First-principles data

Al₃BN₄ (space group Cm, No. 8) was studied in r2SCAN+rVV10, where its cell volume V equals 148.0 Å³ and its number of formula units Z equals 2.

TiPd (space group P4/mmm, No. 123) was studied in PBEsol, where its cell volume V (Z = 1) equals 30.51 Å³.

Hf5Te4 (space group I4/m) was studied in r2SCAN, where its cell volume V equals 436.0 Å³, its number of formula units Z equals 2 and its volume per atom equals 24.22 Å³.

InGa3AsSb3 (space group Pm) was studied in HSE06, where its cell volume V equals 231.3 Å³ and its number of formula units Z equals 1.

HfZr₅VSb₂ (space group Amm2, No. 38) was studied in r2SCAN, where its cell volume V equals 391.1 Å³ and its number of atoms in the cell equals 18.

Within HSEsol, Hf₄AsN₄Te (space group P-1, No. 2) is found to have a cell volume V of 351.8 Å³ and a number of formula units Z of 2.

TiVO₄ (space group P2/m, No. 10) was studied in r2SCAN+U, where its cell volume V (12 atoms) equals 135.5 Å³.

MgZn₂O₃ (space group P6₃mc, No. 186) was studied in r2SCAN, where its cell volume V equals 141.7 Å³ and its number of atoms in the cell equals 12.